tetragonal LaGe2Al2 in I4/mmm by vdW-DF3-opt2 → cell volume V (Z = 2) 204.2 Å³, volume per atom 20.42 Å³
orthorhombic Mn2Zn5Ga in Pbam by r2SCAN → cell volume V (16 atoms) 223.8 Å³